Task: estimate the r2SCAN+rVV10 result for Sn2MoO4 in P42/m.
Answer: total spin moment 0.00 μB per formula unit

Task: estimate the r2SCAN result for Rb2CdCoF6 in Cmmm (remark: another spin order may be lower).
Answer: net moment per formula unit 3.0 μB